First-principles data

| Formula | Symmetry | Method | Unit cell volume (Z = 2) [Å³] |
|---|---|---|---|
| BaP8 | No. 12 | r²SCAN | 405.9 |